Calculated properties

| Compound | Symmetry | Functional | Weight fraction released as O$_{2}$ in the first step [%] |
|---|---|---|---|
| orthorhombic MnKCs2O4 | Cmc21 | a search for the first decomposition (r²SCAN+U), in part estimated by learned potentials | 1.5 |